Calculated properties

CsMnO2 (C2/c, no. 15); r2SCAN+U shifted to the HSE06 gap; E_onset (direct absorption, α = 1/μm) 4.11 eV; calculated E_onset − E_g 0.38 eV; E_onset (direct absorption, α = 10/μm) 4.46 eV; direct absorption coefficient at 589 nm 0.00 per μm; maximum theoretical PV efficiency for a 0.5-micrometer-thick absorber (direct absorption only) 0.0 %
L12 TiCo3, (311) face, 4.3 Å slab; r2SCAN+rVV10 (remark: doubtful: it includes the strain energy of another functional's geometry); surface energy γ 2.81 J/m^2
Mn2Fe4Ge2C (Fmmm, no. 69); r2SCAN+SOC; anisotropy constant K 1.64 MJ/m³; magnetocrystalline energy 0.19 meV per magnetic atom
MgSnF4 (Cmc21, no. 36); HSE06 hybrid DFT; calculated direct gap E_g^dir 5.84 eV; bandgap calculated with spin–orbit coupling (SOC) 5.59 eV; calculated direct gap E_g,dir with spin-orbit coupling included 5.81 eV
Cd3PCl3 (P-3m1); r2SCAN+rVV10 and r2SCAN; Fröhlich coupling constant α for electrons 1.81; binding energy of the electron polaron 38 meV; electron polaron mass 0.38 mₑ; Fröhlich polaron coupling constant for holes 13.0; average ħω_LO 21 meV
SrPd6Si4 (P-6m2, no. 187); r2SCAN meta-GGA; orbital-resolved DOS at E_F for Sr 4d (eV⁻¹ per Sr atom) 0.42; orbital-resolved DOS at E_F for Pd 4d (eV⁻¹ per Pd atom) 0.21; orbital-resolved DOS at E_F for Si 3p (eV⁻¹ per Si atom) 0.35
CoCu2 (P-3m1); EAM (force field); frequency of the lowest Γ-point optical mode (negative values denote imaginary frequencies) 94.33 cm⁻¹
ScOI (C2/m, no. 12), 300 K; r2SCAN+rVV10; median v_g (heat carriers, lowest-κ direction) 1.8 km s⁻¹; median lifetime of heat-carrying phonons along the direction of lowest thermal conductivity 42 ps
Sr5O(PO4)3 (P63/m, no. 176); r2SCAN and HSE06; frequency of the strongest IR mode 1012 cm⁻¹; band strength A of the most intense IR absorption 4381 km/mol; ΣI_IR 11734 km/mol; highest longitudinal-optic (LO) polar mode frequency 1104 cm⁻¹
Rb2NpI5Cl (I4mm); r2SCAN+rVV10 shifted to the HSE06 gap; calculated E_onset − E_g 0.09 eV; E_onset (direct absorption, α = 10/μm) 3.19 eV; direct absorption coefficient at 589 nm 0.00 per μm; maximum theoretical PV efficiency for a 0.5-micrometer-thick absorber (direct absorption only) 16.6 %
C24H20BNa (I-42m, no. 121); r2SCAN and r2SCAN+rVV10 (remark: signs depend on the cell's orientation); bare electronic contribution to r63 -0.12 pm/V; bare electronic contribution to r41 -0.14 pm/V
Ca3Zn5O8 (P3m1, no. 156); DFT (PBEsol); frequency of the lowest Γ-point optical mode (negative values denote imaginary frequencies) 23.43 cm⁻¹
In2Te3Se2 (Cc, no. 9); r2SCAN meta-GGA; formation energy -0.38 eV atom⁻¹
NaOsCl6 (R-3, no. 148); r2SCAN+rVV10; in-plane (ab) hole effective mass 3.5 mₑ; m_h* (∥ c) 3.1 mₑ
VPd (Pmma), -0.75% uniaxial strain along [100]; optPBE-vdW; electronic DOS in a window of about ±0.2 eV centered on the Fermi energy 1.306 states/eV per atom; average Fermi velocity 2.623 10⁵ m/s; energy relative to the unstrained structure 0.606 meV/atom; uniaxial stress (tension positive) -1.869 GPa
Ti5Cu (Cmmm, no. 65); DFT (PBEsol); frequency of the lowest Γ-point optical mode (negative values denote imaginary frequencies) 119.5 cm⁻¹